With r2SCAN meta-GGA, we obtain for potassium plumbite (P-1) a computed lowest direct bandgap including spin-orbit interaction of 2.19 eV.